DFT results

revPBE predicts that Ti3TaCo8 (R3m, No. 160) has a net magnetic moment of 1.90 μB/formula unit.

PBEsol predicts that BaHg2Sb2 (I4/mmm, No. 139) has a net magnetic moment of 0.00 μB/formula unit.

PBEsol gives PtCuTi (F-43m, No. 216) (remark: another spin order may be lower) a net magnetic moment of 0.86 μB/formula unit.

PBE0 gives AgNbMoO6 (P1, No. 1) a net magnetic moment of 0.00 μB/formula unit.

r2SCAN+U predicts that RaNi2F6 (P-31m) has a net magnetic moment of 0.00 μB/formula unit.

r2SCAN+rVV10 gives MnSn4Se5 (I4, No. 79) a net magnetic moment of 0.00 μB/formula unit.

rev-vdW-DF2 predicts that TiMnRuAl (F-43m, No. 216) (remark: other calculations of this phase find no net moment) has a net magnetic moment of 1.93 μB/formula unit.

r2SCAN predicts that potassium dihydrogen vanadate (P212121, No. 19) has a net magnetic moment of 0.00 μB/formula unit.

r2SCAN gives CoZn2In (Cmmm, No. 65) a net magnetic moment of 1.0 μB/formula unit.

r2SCAN predicts that AlTiNbO6 (Pc, No. 7) has a net magnetic moment of 0.00 μB/formula unit.

r2SCAN gives Sc2Zr4GaC4Br (P63/mmc, No. 194) a net magnetic moment of 0.00 μB/formula unit.

r2SCAN gives HgNiO3 (R-3, No. 148) a net magnetic moment of 0.00 μB/formula unit.

r2SCAN+D4 predicts that C2NS2Br3 (P-1, No. 2) has a net magnetic moment of 0.00 μB/formula unit.

r2SCAN+rVV10 gives K2Ni3O4 (Fddd) a net magnetic moment of 0.00 μB/formula unit.

r2SCAN gives β-VO(PO4) (Pnma) a net magnetic moment of 0.00 μB/formula unit.

r2SCAN predicts that La2Cu5Ge3 (P4mm) has a net magnetic moment of 0.00 μB/formula unit.

r2SCAN predicts that Ti4GeBi2 (I4/mcm) (remark: the magnetic order is undecided) has a net magnetic moment of 1.04 μB/formula unit.

r2SCAN predicts that MgAl2 (Fd-3m) has a net magnetic moment of 0.00 μB/formula unit.

r2SCAN+U predicts that Bi2MnO4 (P4/ncc) has a net magnetic moment of 0.00 μB/formula unit.

r2SCAN+U gives Ti2NbO5 (Pca21, No. 29) (remark: the magnetic order is undecided) a net magnetic moment of 0.00 μB/formula unit.

r2SCAN gives Li3Zr6Cl11 (P-3m1) a net magnetic moment of 0.00 μB/formula unit.

HSE06 gives TiTa3O8 (P2/m) (remark: another spin order may be lower) a net magnetic moment of 0.69 μB/formula unit.

PBEsol gives Sc5FeSe6 (P-31m, No. 162) (remark: not the ground state) a net magnetic moment of 2.20 μB/formula unit.

LAK predicts that orthorhombic iron disilicide has a net magnetic moment of 0.00 μB/formula unit.